{"compound": "La6Co2Zn", "space_group": "No. 71", "method": "r2SCAN meta-GGA", "Bader volume averaged over La sites [Å^3]": 28.9, "Bader volume averaged over Co sites [Å^3]": 22.5, "Bader volume averaged over Zn sites [Å^3]": 32.9}
{"compound": "La3Pd7As4", "space_group": "No. 12", "method": "r2SCAN meta-GGA", "Bader volume averaged over La sites [Å^3]": 20.7, "Bader volume averaged over Pd sites [Å^3]": 18.6, "Bader volume averaged over As sites [Å^3]": 20.4}
{"compound": "LiAgUCl6", "space_group": "No. 163", "method": "r²SCAN+U", "Bader volume averaged over Li sites [Å^3]": 3.7, "Bader volume averaged over Ag sites [Å^3]": 20.0, "Bader volume averaged over U sites [Å^3]": 19.0, "Bader volume averaged over Cl sites [Å^3]": 30.8}
{"compound": "La2BiAs3", "space_group": "No. 44", "method": "r²SCAN+rVV10", "Bader volume averaged over La sites [Å^3]": 22.9, "Bader volume averaged over Bi sites [Å^3]": 28.0, "Bader volume averaged over As sites [Å^3]": 33.4}
{"compound": "BaAg2GeS4", "space_group": "No. 121", "method": "r2SCAN meta-GGA", "Bader volume averaged over Ag sites [Å^3]": 22.1, "Bader volume averaged over Ba sites [Å^3]": 26.4, "Bader volume averaged over Ge sites [Å^3]": 12.5, "Bader volume averaged over S sites [Å^3]": 26.6}
{"compound": "KTlMnBr4", "space_group": "No. 11", "method": "r²SCAN+U+rVV10", "Bader volume averaged over K sites [Å^3]": 21.9, "Bader volume averaged over Tl sites [Å^3]": 32.3, "Bader volume averaged over Mn sites [Å^3]": 14.6, "Bader volume averaged over Br sites [Å^3]": 40.8}
{"compound": "Sc3Br7Cl", "space_group": "No. 8", "method": "r²SCAN+rVV10", "Bader volume averaged over Sc sites [Å^3]": 10.7, "Bader volume averaged over Br sites [Å^3]": 35.4, "Bader volume averaged over Cl sites [Å^3]": 29.6}
{"compound": "tungsten monophosphide", "space_group": "No. 187", "method": "r2SCAN meta-GGA", "Bader volume averaged over W sites [Å^3]": 14.0, "Bader volume averaged over P sites [Å^3]": 14.9}